DFT results

[r2SCAN] VRu2Rh (space group P4/mmm): modulus of rigidity = 153 GPa, tensile modulus = 392 GPa, Poisson's ratio = 0.28, density = 11 g/cm³, bulk modulus = 295 GPa, universal anisotropic index = 0.87
[r2SCAN] Hf3Co2Zn3 (space group P-62m, hexagonal): modulus of rigidity = 44.5 GPa, tensile modulus = 120 GPa, Poisson's ratio = 0.34, density = 10.9 g/cm³, bulk modulus = 127 GPa, universal anisotropic index = 0.56
[r2SCAN] V2O2(CN2) (space group P-3m1, trigonal): modulus of rigidity = 44.4 GPa, tensile modulus = 123 GPa, Poisson's ratio = 0.39, density = 4.07 g/cm³, bulk modulus = 177 GPa, universal anisotropic index = 3.7
[r2SCAN] CaAg4In (space group F-43m): modulus of rigidity = 27.1 GPa, tensile modulus = 72.6 GPa, Poisson's ratio = 0.34, density = 7.95 g/cm³, bulk modulus = 75.5 GPa, universal anisotropic index = 0.35
[r2SCAN] CaAl2Se2S2 (space group Cccm, orthorhombic): modulus of rigidity = 22 GPa, tensile modulus = 56 GPa
[r2SCAN+rVV10] Li2TlBiBr6 (space group R-3): modulus of rigidity = 7.8 GPa, tensile modulus = 20.2 GPa, Poisson's ratio = 0.29, density = 4.63 g/cm³, bulk modulus = 15.6 GPa, universal anisotropic index = 0.88
[r2SCAN] Sm2Ru2Sn (space group C2/c, monoclinic): modulus of rigidity = 38 GPa, tensile modulus = 101 GPa
[r2SCAN] MgPd8Ga2 (space group C2/m, monoclinic): modulus of rigidity = 41.1 GPa, tensile modulus = 113 GPa, Poisson's ratio = 0.38, density = 10.3 g/cm³, bulk modulus = 152 GPa, universal anisotropic index = 2.1